Crystal & Space group & Method & Electron mass 6° off the a-axis [m_0] & Effective mass of electrons at an angle of 6° to the normal of the ab plane [m_0] & Electron effective mass along [010] [m_0] \\
\hline
Ca(HSeO4)2·H2O & P2_1/c, monoclinic & r2SCAN+rVV10 & 0.57 & 0.64 & 0.71 \\